Computed values

compound & space group & functional & result \\
\hline
Zn₂Pb₂AsP₂Sb & P1 & DFT (PBEsol) & unit cell volume 209.7 Å³; number of formula units Z 1 \\
Cu₂CoIrS₄ & Pm & DFT-LDA & volume of the unit cell 130.5 Å³; number of formula units Z 1 \\
BaSeO4 & I41/amd & DFT (PBEsol) & unit cell volume (Z = 4) 419.3 Å³ \\
Mn5Pt6Cu & Immm & DFT (r2SCAN) & unit-cell volume (Z = 2) 347.5 Å³; volume per atom 14.48 Å³ \\
3C-SiC & F-43m & MEAM (force field) & conventional cell volume 82.85 Å³; number of atoms in the cell 8 \\
Ca₂Mg₃Cu & R3̄m & DFT (r2SCAN) & unit cell volume (hexagonal axes, Z = 3) 451.7 Å³ \\
Hf₅Ge₂Sb₂ & Cmce & DFT (r2SCAN) & unit cell volume (Z = 4) 742.7 Å³ \\
K6NbAsSe8 & R3 & DFT (PBEsol) & conventional cell volume (hexagonal axes) 1485 Å³; number of atoms in the cell 48 \\
half-Heusler HfPtGe & F-43m & DFT (r2SCAN) & cell volume (12 atoms) 231.1 Å³ \\
Hf3Os2Pt7 & P4/mmm & DFT (r2SCAN) & conventional cell volume (12 atoms) 190.6 Å³ \\
Mg₅SeTe₄ & R3m & DFT (PBEsol) & unit cell volume (hexagonal axes) 955.7 Å³; number of formula units Z 3 \\
HfTaMo2C4 & Cmmm & SevenNet-l3i5 (machine-learned potential) & volume of the conventional unit cell (16 atoms) 177.7 Å³; volume per atom 11.11 Å³ \\
ordered Sn₀.₂₅Si₀.₇₅ & Cmcm & PET-OMAD-S (machine-learned potential) & conventional cell volume 371.6 Å³; number of atoms in the cell 16 \\
SrAgP & P6₃/mmc & hybrid DFT (HSE06) & volume of the unit cell (Z = 2) 140.3 Å³ \\
Cs2MgSn3Se8 & P212121 & DFT (PBEsol) & unit cell volume (56 atoms) 1844 Å³ \\
Nb₄CrOsB₄ & P4/m & DFT-LDA & unit cell volume 112.4 Å³; number of atoms in the cell 10; volume per atom 11.24 Å³ \\